DFT results

We ran r2SCAN+U shifted to the HSE06 gap on UPuO4 (space group R-3m) and found that its n∞ is 2.87, its high-frequency dielectric constant is 8.22, its RI at 589 nm is 2.04, its long-wavelength birefringence is 0.483, its refractive-index anisotropy at 589 nm is 1.733 and its threshold energy for direct absorption of 1 per micrometer is 1.18 eV.
When MgMnV(PO4)2F2 (space group P-1) is calculated with r2SCAN+U shifted to the HSE06 gap, the n∞ is 1.97, the high-frequency dielectric constant is 3.89, the long-wavelength birefringence is 0.609, the refractive-index anisotropy at 589 nm is 0.988 and the threshold energy for direct absorption of 1 per micrometer is 1.52 eV.
When NaPaCl6 (space group R-3) is calculated with r2SCAN+rVV10 shifted to the HSE06 gap, the n∞ is 1.80, the high-frequency dielectric constant is 3.25, the RI at 589 nm is 1.85, the long-wavelength birefringence is 0.000, the refractive-index anisotropy at 589 nm is 0.001 and the Abbe number Vd is 25.
When NaCePo2 (space group R-3m) is calculated with r2SCAN+rVV10 shifted to the HSE06 gap, the n∞ is 2.60, the high-frequency dielectric constant is 6.79, the RI at 589 nm is 2.87, the long-wavelength birefringence is 0.147, the refractive-index anisotropy at 589 nm is 0.221 and the threshold energy for direct absorption of 1 per micrometer is 2.66 eV.
When La2TiVO6 (space group P21/c) is calculated with r2SCAN+U shifted to the HSE06 gap, the n∞ is 2.51, the high-frequency dielectric constant is 6.31, the RI at 589 nm is 3.99, the long-wavelength birefringence is 0.019, the refractive-index anisotropy at 589 nm is 0.317 and the threshold energy for direct absorption of 1 per micrometer is 1.90 eV.
When triuranium octaoxide (U3O8) (space group Ama2) is calculated with r2SCAN+U shifted to the HSE06 gap, the n∞ is 2.21, the high-frequency dielectric constant is 4.89, the RI at 589 nm is 2.30, the long-wavelength birefringence is 0.080, the refractive-index anisotropy at 589 nm is 0.092 and the Abbe number Vd is 16.
We ran r2SCAN shifted to the HSE06 gap on LiPSe2 (space group Cc) and found that its n∞ is 2.79, its high-frequency dielectric constant is 7.80, its RI at 589 nm is 3.51, its long-wavelength birefringence is 0.357, its refractive-index anisotropy at 589 nm is 1.010 and its threshold energy for direct absorption of 1 per micrometer is 1.72 eV.
We ran r2SCAN shifted to the HSE06 gap on CsSc(HPO4)2 (space group P21/c) and found that its n∞ is 1.62, its high-frequency dielectric constant is 2.62, its RI at 589 nm is 1.63, its long-wavelength birefringence is 0.017, its refractive-index anisotropy at 589 nm is 0.018 and its Abbe number Vd is 68.
We ran r2SCAN+rVV10 shifted to the HSE06 gap on NdIBr2 (space group C2/m) and found that its n∞ is 1.93, its high-frequency dielectric constant is 3.74, its RI at 589 nm is 2.00, its long-wavelength birefringence is 0.069, its refractive-index anisotropy at 589 nm is 0.086 and its Abbe number Vd is 20.
We ran r2SCAN shifted to the HSE06 gap on Rb2CmF6 (space group P-62m) and found that its n∞ is 1.74, its high-frequency dielectric constant is 3.04, its long-wavelength birefringence is 0.257, its refractive-index anisotropy at 589 nm is 0.467 and its threshold energy for direct absorption of 1 per micrometer is 1.95 eV.
When K4Ge(P2S6)2 (space group C2/c) is calculated with r2SCAN+rVV10 shifted to the HSE06 gap, the n∞ is 2.16, the high-frequency dielectric constant is 4.67, the RI at 589 nm is 2.26, the long-wavelength birefringence is 0.195, the refractive-index anisotropy at 589 nm is 0.228 and the Abbe number Vd is 15.
We ran r2SCAN+rVV10 shifted to the HSE06 gap on RbKIn2Cl8 (space group I-4) and found that its n∞ is 1.67, its high-frequency dielectric constant is 2.80, its RI at 589 nm is 1.70, its long-wavelength birefringence is 0.013, its refractive-index anisotropy at 589 nm is 0.014 and its Abbe number Vd is 38.